Computed values

We ran r2SCAN+SOC on a (100) slab of ScGeTe in #129 (5.7 Å thick) (remark: doubtful) and found that its DOS near EF (about ±0.2 eV) is 0.550 states/eV per atom.
When HgGeSe in #12 is calculated with r2SCAN+SOC (remark: The undoped crystal's own electrons and holes change the coefficient by 10 μV/K or more up to 10²⁰ per cm³ at 300 K, up to 10²⁰ at 600 K and up to 10²⁰ at 900 K, and the second set's often at heavier doping and lower temperature too. Those values, of which some even have their sign reversed, hang on the overlap, and on giving electrons and holes the same relaxation time. r2SCAN can close a real gap. HSE06 gives these bands no gap), the zero-doping Seebeck coefficient at 300 K in the third most conductive principal direction is -38 μV/K, the zero-doping Seebeck coefficient at 600 K in the third most conductive principal direction is -53 μV/K and the zero-doping Seebeck coefficient at 900 K in the third most conductive principal direction is -61 μV/K.
We ran r2SCAN+D3(BJ) on VClBr3 in Pmn21 (at 4 GPa) and found that its largest local magnetic moment (spin contribution) is 0.978 Bohr magnetons.
When cadmium sulfate (CdSO4) in #63 is calculated with DFT-r2SCAN, the pressure coefficient of the band gap dE_g/dP is 73.2 meV/GPa, the calculated volume deformation potential of the band gap aV is -4.25 eV, the calculated volume deformation potential of the minimum direct band gap is -5.76 eV and the hydrostatic bulk modulus is 58.0 GPa.
We ran DFT-r2SCAN on Ti2CuIn in #123 and found that its average Bader volume per Ti atom is 12.5 Å³, its average Bader volume per Cu atom is 18.3 Å³ and its average Bader volume per In atom is 23.7 Å³.
We ran DFT-r2SCAN on ordered Mg0.5Hg0.5SiAs2 in #82 and found that its rms thermal displacement of Mg atoms parallel to c at 298 K is 0.128 Å, its root mean square atomic displacement (Mg, ⊥ c, 298 K) is 0.114 Å, its rms thermal displacement of Hg atoms parallel to c at 298 K is 0.150 Å, its root mean square atomic displacement (Hg, ⊥ c, 298 K) is 0.136 Å, its rms thermal displacement of Si atoms parallel to c at 298 K is 0.091 Å and its root mean square atomic displacement (Si, ⊥ c, 298 K) is 0.092 Å.
When the (001) surface of PdAuF4 in C2/c (ending in half a plane of Au over F) is calculated with DFT-r2SCAN, the surface energy γ is 0.4 J m-2.
We ran DFT-r2SCAN on spinel Cu2GeO4 in #141 and found that its pressure coefficient of the band gap dE_g/dP is 13.4 meV/GPa, its calculated volume deformation potential of the band gap aV is -0.94 eV, its calculated volume deformation potential of the minimum direct band gap is -0.76 eV, its relative change in magnetic moment per unit volumetric strain, (dM/M)/(dV/V) is 0.00 and its hydrostatic bulk modulus is 70.2 GPa.